DFT results

| crystal | symmetry | system | theory | surface ionization potential (IP) [eV] |
|---|---|---|---|---|
| InSb2S4F | C2/m | (20-1) surface, ending in S over Sb, from the bulk band edges | HSE | 5.65 |
| monoclinic In₃SbS₆(101̄) slab | P2₁/m, monoclinic | - | r²SCAN+rVV10 | 4.91 |
| rhombohedral Ba₃Ta₂O₈(0001) slab | R3̄m, rhombohedral | outermost layer Ba, subsurface 3 O, from the bulk band edges | r²SCAN | 4.76 |
| Ag3SbS4 | I-42m | (001) surface | r²SCAN | 5.63 |
| monoclinic nickel diphosphide(001) slab | - | outermost layer P, subsurface Ni, from the bulk band edges | HSE | 5.89 |
| tetragonal Ag₂HgGeTe₄(001) slab | I4̄2m, tetragonal | - | r²SCAN+rVV10 | 5.06 |
| trigonal Cu₂CoAlO₄(101̄0) slab | P3̄m1, trigonal | no spin | r²SCAN | 4.90 |
| rhombohedral SrPdF₆(112̄0) slab | R3̄m, rhombohedral | 3.6 Å film | optB88-vdW | 8.29 |